Calculations on ordered In0.5Sc0.5N (#160) with PET-OMAD-S (machine-learned potential) yield a unit cell volume (hexagonal axes) of 177.8 Å³ and a number of atoms in the cell of 12. With PBE, we obtain for AgLaMn2O6 (#74) a unit cell volume (Z = 4) of 497.2 Å³ and a volume per atom of 12.43 Å³. Calculations on Cs2AgInCl6 double perovskite with r2SCAN yield a unit cell volume (Z = 4) of 1162 Å³. With SevenNet-0 (machine-learned potential), we obtain for CoCu (#187) a unit cell volume (2 atoms) of 22.87 Å³. Calculations on CrMnCoSi (#216) with r2SCAN yield a unit cell volume (Z = 4) of 187.2 Å³ and a volume per atom of 11.70 Å³. With r²SCAN+rVV10, we obtain for Tm2CBrCl (P3m1) a unit cell volume (5 atoms) of 107.6 Å³ and a volume per atom of 21.51 Å³. With r2SCAN, we obtain for half-Heusler YPtSb a unit cell volume of 285.5 Å³ and a number of atoms in the cell of 12. With r2SCAN, we obtain for Ti6Fe5Rh (Cmmm) a unit cell volume of 321.1 Å³ and a number of atoms in the cell of 24. With MACE-MPA-0 (machine-learned potential), we obtain for CuPS3 (#136) a unit cell volume (20 atoms) of 435.9 Å³. With r2SCAN, we obtain for SmTi4N6 (#63) a unit cell volume (44 atoms) of 470.4 Å³. Calculations on HfTi2Ge (#63) with r2SCAN yield a unit cell volume (16 atoms) of 283.0 Å³ and a volume per atom of 17.69 Å³. Calculations on BaPtBi (#194) with r2SCAN yield a unit cell volume (12 atoms) of 376.6 Å³. With PBEsol, we obtain for TiCuAl2 (#99) a unit cell volume (Z = 1) of 58.27 Å³. Calculations on ZnSe with Stillinger-Weber (force field) yield a unit cell volume (8 atoms) of 182.2 Å³. Calculations on CsLiMg2O3 (#40) with r2SCAN yield a unit cell volume of 405.4 Å³ and a number of formula units Z of 4. Calculations on ordered Mg0.5Cd0.25Zn0.25O (#115) with PET-OMat-S+D3(BJ) (machine-learned potential) yield a unit cell volume (8 atoms) of 104.3 Å³. Calculations on Ru2Rh3Pt4 (#12) with PBEsol yield a unit cell volume (18 atoms) of 254.3 Å³ and a volume per atom of 14.13 Å³. Calculations on MgRhSn (P-62m) with r2SCAN yield a unit cell volume of 162.2 Å³ and a number of atoms in the cell of 9. With PBEsol, we obtain for Cu3As (#221) a unit cell volume (Z = 1) of 91.84 Å³ and a volume per atom of 22.96 Å³. Calculations on LiIr2Zn (#225) with r2SCAN yield a unit cell volume of 205.6 Å³ and a number of formula units Z of 4. With PBEsol, we obtain for TiPt2Ge3 (#6) a unit cell volume of 99.08 Å³ and a number of atoms in the cell of 6. Calculations on Sc2Ta2GaAs (F222) with PET-OMAD-S (machine-learned potential) yield a unit cell volume (Z = 4) of 422.9 Å³ and a volume per atom of 17.62 Å³. Calculations on LaPd2Si (#166) with TM yield a unit cell volume (hexagonal axes) of 236.9 Å³, a number of formula units Z of 3 and a volume per atom of 19.74 Å³. Calculations on Na3Ca(SO4)2F (#42) with PBEsol yield a unit cell volume (Z = 4) of 789.6 Å³ and a volume per atom of 13.16 Å³. With r2SCAN, we obtain for LaNpN3 (#62) a unit cell volume (Z = 4) of 298.4 Å³ and a volume per atom of 14.92 Å³. With r²SCAN+D4, we obtain for Cd2SCl2 (#164) a unit cell volume (Z = 1) of 115.2 Å³ and a volume per atom of 23.04 Å³. Calculations on Ni3Fe (#194) with LDA yield a unit cell volume (8 atoms) of 81.73 Å³ and a volume per atom of 10.22 Å³. With r2SCAN, we obtain for CsKCdO2 (C2/m) a unit cell volume of 437.5 Å³ and a number of formula units Z of 4. With HISS, we obtain for CuMg2GaS4 (#82) a unit cell volume of 329.2 Å³, a number of formula units Z of 2 and a volume per atom of 20.58 Å³. Calculations on Nb2S5 (#139) with PBE yield a unit cell volume of 485.1 Å³, a number of atoms in the cell of 14 and a volume per atom of 34.65 Å³. With r2SCAN, we obtain for Mn5Sb (#65) a unit cell volume (Z = 2) of 188.8 Å³. Calculations on Zr4In2BO (#164) with r2SCAN yield a unit cell volume of 149.4 Å³ and a number of formula units Z of 1.